DFT results

AcFePuO6 [P312] by r²SCAN+U → NN Fe–O separation 2.04 Å, NN Pu–O separation 2.06 Å, NN Ac–O separation 2.54 Å
MgFeIrO6 [P-31c] by r²SCAN+U → Drude plasma energy ħΩ_p 1.47 eV, Fermi-surface rms average of vF 1.73 ×10⁵ m/s, resistivity–mean free path product (ρλ) 42.2 ×10⁻¹⁶ Ω m², minimum plasma frequency 1.45 eV, maximum plasma frequency 1.51 eV, best-axis ρλ 38.3 ×10⁻¹⁶ Ω m²